Task: estimate the AM05 result for Ti6PtIn intermetallic (Pm-3, no. 200) (at 1.5 GPa).
Answer: volume 16.1 Å³/atom

Task: estimate the r2SCAN meta-GGA result for the tetragonal barium titanate (100) surface (P4mm, no. 99) (terminated by half a plane of TiO2 over BaO).
Answer: surface formation energy 1.21 J m⁻²